| formula | symmetry | theory | nearest neighbours (Cd–Br) [Å] | nearest neighbours (Ca–Br) [Å] |
|---|---|---|---|---|
| CdCaBr4 | C2/m, monoclinic | r²SCAN+rVV10 | 2.78 | 2.87 |